First-principles data

CaO6SiTe [P-31c]; r2SCAN; nearest neighbours (Si–O): 1.80 Å; nearest neighbours (Te–O): 1.92 Å; nearest neighbours (Ca–O): 2.38 Å
CsAgCl2 [P4/nmm]; r2SCAN+rVV10; nearest neighbours (Ag–Cl): 2.50 Å; nearest neighbours (Cs–Cl): 3.40 Å
SnBi3 [Pmmn]; r2SCAN+rVV10; nearest neighbours (Sn–Bi): 3.00 Å; nearest neighbours (Bi–Bi): 3.06 Å
K2LaAcS4 [P2/m]; r2SCAN+rVV10; nearest neighbours (La–S): 2.92 Å; nearest neighbours (Ac–S): 2.98 Å; nearest neighbours (K–S): 3.22 Å
GeO [Pbcm]; r2SCAN+rVV10; nearest neighbours (Ge–O): 1.92 Å
SmPdGa [Pnma]; r2SCAN; nearest neighbours (Pd–Ga): 2.62 Å; nearest neighbours (Sm–Pd): 2.93 Å
Cl6CsHTc [Cm]; r2SCAN+rVV10; nearest neighbours (H–Cl): 1.42 Å; nearest neighbours (Tc–Cl): 2.34 Å; nearest neighbours (Cs–Cl): 3.52 Å
NiNp3O12Rb2 [R-3m]; r2SCAN; nearest neighbours (Np–O): 1.87 Å; nearest neighbours (Ni–O): 2.00 Å; nearest neighbours (Rb–O): 3.25 Å
MnP2RuSr [I-4m2]; r2SCAN; nearest neighbours (Mn–P): 2.34 Å; nearest neighbours (Ru–P): 2.34 Å; nearest neighbours (Sr–P): 3.25 Å
CCa2Co2Si [Immm]; r2SCAN; nearest neighbours (Co–C): 1.75 Å; nearest neighbours (Co–Si): 2.28 Å; nearest neighbours (Ca–C): 2.55 Å
C2H3N5O2 [P21/c]; r2SCAN+rVV10; nearest neighbours (C–H): 1.08 Å; nearest neighbours (O–N): 1.22 Å; nearest neighbours (N–N): 1.31 Å; nearest neighbours (C–N): 1.32 Å
FeO6P2 [C2/c]; r2SCAN+U; nearest neighbours (P–O): 1.47 Å; nearest neighbours (Fe–O): 2.03 Å
Mn2Pd9Te [P4/mmm]; r2SCAN; nearest neighbours (Mn–Pd): 2.74 Å; nearest neighbours (Pd–Pd): 2.76 Å; nearest neighbours (Pd–Te): 2.79 Å
InNpCl5 [C2/c]; r2SCAN+U; nearest neighbours (Np–Cl): 2.56 Å; nearest neighbours (In–Cl): 3.10 Å
Ti6Mn5Fe [Immm]; r2SCAN; nearest neighbours (Ti–Fe): 2.59 Å; nearest neighbours (Ti–Mn): 2.60 Å
Pd5Te2 [C2/c]; r2SCAN; nearest neighbours (Pd–Te): 2.61 Å
Au4Ge3SnSr2 [P-4m2]; r2SCAN; nearest neighbours (Au–Ge): 2.52 Å; nearest neighbours (Au–Sn): 2.76 Å; nearest neighbours (Sr–Ge): 3.43 Å
O3SbSc [R3m]; r2SCAN; nearest neighbours (Sb–O): 2.00 Å; nearest neighbours (Sc–O): 2.03 Å
Ga2MnTi6 [P-62m]; r2SCAN; nearest neighbours (Ti–Mn): 2.47 Å; nearest neighbours (Ti–Ga): 2.75 Å
Ni15ZnSi4 [P4/mmm]; r2SCAN; nearest neighbours (Ni–Si): 2.41 Å; nearest neighbours (Ni–Ni): 2.44 Å; nearest neighbours (Ni–Zn): 2.46 Å
CrFrP2S7 [C2]; r2SCAN+rVV10; nearest neighbours (P–S): 2.01 Å; nearest neighbours (Cr–S): 2.41 Å; nearest neighbours (Fr–S): 3.57 Å
Ge4Ni6Sc [P-6m2]; r2SCAN; nearest neighbours (Ni–Ge): 2.29 Å; nearest neighbours (Sc–Ge): 2.85 Å
Cu6Zn6Sn [Immm]; r2SCAN; nearest neighbours (Cu–Cu): 2.46 Å; nearest neighbours (Cu–Zn): 2.47 Å; nearest neighbours (Zn–Zn): 2.57 Å; nearest neighbours (Zn–Sn): 2.91 Å
FeGaIr2 [P4/mmm]; r2SCAN; nearest neighbours (Ir–Fe): 2.61 Å; nearest neighbours (Ir–Ga): 2.61 Å
Ca2Na2O6W [C2/m]; r2SCAN; nearest neighbours (W–O): 1.93 Å; nearest neighbours (Ca–O): 2.29 Å; nearest neighbours (Na–O): 2.37 Å
ZrIr3B4 [P63/m]; r2SCAN; nearest neighbours (B–B): 1.76 Å; nearest neighbours (Ir–B): 2.15 Å; nearest neighbours (Zr–B): 2.59 Å
Hf2ZrNiPd3As4 [Pm]; r2SCAN; nearest neighbours (Ni–As): 2.40 Å; nearest neighbours (Pd–As): 2.47 Å; nearest neighbours (Hf–As): 2.63 Å; nearest neighbours (Zr–As): 2.75 Å
Co2SnZn [P4/mmm]; r2SCAN; nearest neighbours (Co–Sn): 2.60 Å; nearest neighbours (Co–Zn): 2.60 Å
Ag2In3RhY3 [P-62m]; r2SCAN; nearest neighbours (Rh–In): 2.78 Å; nearest neighbours (Ag–In): 2.93 Å; nearest neighbours (Y–Rh): 3.06 Å
Ge6Mg7Sm4 [C2/m]; r2SCAN; nearest neighbours (Mg–Ge): 2.59 Å; nearest neighbours (Sm–Ge): 3.05 Å
C34H28CoN4O10 [P-1]; r2SCAN+rVV10; nearest neighbours (H–O): 0.99 Å; nearest neighbours (H–C): 1.08 Å; nearest neighbours (N–H): 1.09 Å; nearest neighbours (C–O): 1.25 Å; nearest neighbours (C–C): 1.34 Å; nearest neighbours (N–C): 1.34 Å
PtSbSr [P63/mmc]; r2SCAN+rVV10; nearest neighbours (Pt–Sb): 2.60 Å; nearest neighbours (Sr–Pt): 3.43 Å; nearest neighbours (Sr–Sb): 3.44 Å